Simulation summary

## intermetallic Y2Au4Zn5 in Fmmm, orthorhombic
r2SCAN meta-GGA results
conventional cell volume: 828.1 Å³
number of atoms in the cell: 44

## Na4ZnTeO6 in C2, monoclinic
r2SCAN meta-GGA results
conventional cell volume (Z = 2): 275.0 Å³

## intermetallic Sc4IrZn3 in P4/mmm, tetragonal
r2SCAN meta-GGA results
conventional cell volume (Z = 1): 143.4 Å³
volume per atom: 17.93 Å³

## In2O in Pn-3m
WC results
conventional cell volume (Z = 2): 132.3 Å³

## LiAg3Pd2H4 in Amm2
PET-MAD-S 1.6 (machine-learned potential) results
conventional cell volume: 223.4 Å³
number of formula units Z: 2

## intermetallic YPd in Cmcm, orthorhombic
r2SCAN meta-GGA results
conventional cell volume: 178.3 Å³
number of formula units Z: 4
volume per atom: 22.29 Å³

## K2PoTe2 in Cmce
r2SCAN+rVV10 results
conventional cell volume (20 atoms): 737.4 Å³

## vanadium niobium oxide VNbO4 in C2/m, monoclinic
r2SCAN meta-GGA results
conventional cell volume: 306.0 Å³
number of formula units Z: 4